When a (011)-oriented NbWB surface [Fmmm, orthorhombic] is calculated with DFT (r2SCAN), the E_vac − EF is 3.83 eV.
We ran r²SCAN+rVV10 on Cs3CePu2S6 [C2/m] and found that its ΔHf is -2.01 eV atom⁻¹.
We ran hybrid DFT (HSE06) on Tl2RuOF5 [I4mm, tetragonal] and found that its calculated VBM–CBM gap is 2.61 eV.
We ran r²SCAN + SOC on CoGeTe [Pbca, orthorhombic] and found that its energy separation of the spin-split valence bands is 0.00 meV, its valence-band spin-splitting constant is 0.00 eV Å, its spin splitting of the conduction band is 0.00 meV and its CB spin-splitting coefficient α is 0.00 eV Å.
We ran DFT (r2SCAN) on HfZr2Ni4Bi2Sb2 [I-42m, tetragonal] and found that its G is 63.9 GPa, its elastic modulus (E) is 161 GPa, its Poisson's ratio (μ) is 0.26, its theoretical density is 9.21 g cm⁻³, its K is 113 GPa and its universal anisotropy index A^U is 0.03.
We ran r²SCAN+rVV10 on Ag2Te [P42_12, tetragonal] and found that its ε2^inter(3 eV) is 21 and its ε2^inter(5 eV) is 6.4.
When Pd2Ag2Au7 [Immm] is calculated with DFT (r2SCAN), the ΔHf is -0.02 eV atom⁻¹.
When a (210)-oriented ordered Mg0.25Cd0.75O surface [P-43m, cubic] (terminated by a half-occupied layer of Cd, with O, Mg (out of MgCd) and O beneath, from the bulk band edges) is calculated with hybrid DFT (HSE06), the surface EA is 4.22 eV.
We ran DFT (r2SCAN) on HgGa4As4S [R3m] (at 300 K) and found that its median group velocity of heat-carrying phonons along the direction of highest thermal conductivity is 1.7 km s⁻¹ and its median lifetime of heat-carrying phonons along the direction of highest thermal conductivity is 13 ps.
We ran DFT (r2SCAN) on Cu14AlSi [Amm2, orthorhombic] and found that its optical dielectric constant (real part, 633 nm) is -18 and its dielectric loss factor ε″ at 633 nm wavelength is 14.
We ran DFT (r2SCAN) on V2IrC [P6_3/mmc, hexagonal] and found that its theoretical density is 11.16 g cm⁻³, its E_compound − E_competing phases is 10 meV/atom, its cohesive energy is 6.64 eV atom⁻¹ and its N(EF) is 0.62 per eV per atom.
We ran hybrid DFT (HSE06) on Rb2TlCeCl6 [P2_1/c, monoclinic] and found that its calculated min. direct gap is 4.78 eV.
When Li4MnV3O8 [C2/m, monoclinic] is calculated with r²SCAN+U, the saturation magnetization is 0.16 T.
When LaAgAl3 [I4mm, tetragonal] is calculated with DFT (r2SCAN), the electric field gradient Vzz at La is 5.92 ×10²¹ V/m², the EFG asymmetry parameter η at the La site is 0.00, the magnitude of the La quadrupole coupling constant is 29.5 MHz, the frequency of the uppermost La NQR line is 6.32 MHz, the electric field gradient Vzz at Ag is -1.08 ×10²¹ V/m² and the EFG asymmetry parameter η at the Ag site is 0.00.
We ran DFT (r2SCAN) on ordered Mo3Ge0.75Si0.25 [Pmmm, orthorhombic] and found that its G is 131 GPa, its elastic modulus (E) is 337 GPa, its Poisson's ratio (μ) is 0.28, its theoretical density is 9.73 g cm⁻³, its K is 256 GPa and its universal anisotropy index A^U is 0.14.
We ran DFT (r2SCAN) on shandite Rh3Sn2S2 [R-3m, rhombohedral] (non-spin-polarized) and found that its theoretical density is 8.13 g cm⁻³, its cohesive energy is 4.63 eV atom⁻¹ and its N(EF) is 0.774 per eV per atom. Experiment gives Rh3Sn2S2 (trigonal, R-3m) a density of 8.243 g/cm³ (X-ray density).
When V2Ru3In [P4/mmm, tetragonal] is calculated with DFT (r2SCAN), the reflectance at 450 nm is 61 %, the reflectance at 550 nm is 61 %, the reflectance at 633 nm is 60 % and the reflectance at 650 nm is 60 %.
When NbW2Si6 [C222, orthorhombic] is calculated with hybrid DFT (HSE06), the calculated VBM–CBM gap is 0.00 eV.
When PdSiSe3 [C2/m, monoclinic] (T/K = 300) is calculated with r²SCAN+rVV10, the frequency below which phonons contribute 50% of κL in 100 nm grains is 66 cm⁻¹ and the frequency below which phonons contribute 90% of κL in 100 nm grains is 132 cm⁻¹.
When vanadium replacing zinc in Ba2ZnBi2 [Ibam, orthorhombic] is calculated with r²SCAN+rVV10 with HSE06 band edges, the N_unpaired (q = +1) is 2 and the N_unpaired (q = 0) is 3.
We ran r²SCAN+D3(BJ) on Sn4GeS4Se6 [P3m1, trigonal] and found that its hole conductivity effective mass (directional harmonic mean) is 0.596 m_0.
We ran DFT (r2SCAN) on Sr2Cu3ZnGa4 [P-4m2, tetragonal] and found that its orbital-resolved DOS at EF for Sr 4d (eV⁻¹ per Sr atom) is 0.54, its orbital-resolved DOS at EF for Cu 3d (eV⁻¹ per Cu atom) is 0.12, its orbital-resolved DOS at EF for Zn 3d (eV⁻¹ per Zn atom) is 0.017, its orbital-resolved DOS at EF for Ga 4s (eV⁻¹ per Ga atom) is 0.043 and its orbital-resolved DOS at EF for Ga 4p (eV⁻¹ per Ga atom) is 0.60.
We ran HSE06 + SOC on electrons in NaC3H2O3N3·H2O [P-1] (remark: The electrons are so heavy that they may hop rather than move in bands, which the calculation assumes) and found that its maximum power factor per unit relaxation time (PF/τ) at room temperature is 5.1 ×10¹⁰ W/(m K² s), its maximum power factor per unit relaxation time (PF/τ) at 600 K is 6.4 ×10¹⁰ W/(m K² s) and its maximum power factor per unit relaxation time (PF/τ) at 900 K is 7.2 ×10¹⁰ W/(m K² s).
When ordered Ba0.5Sr0.5In2 [P-6m2, hexagonal] is calculated with hybrid DFT (HSE06), the bulk modulus K at the HSE06 level is 36 GPa, the HSE06 shear modulus G is 30 GPa and the modulus of elasticity (HSE06) is 70 GPa.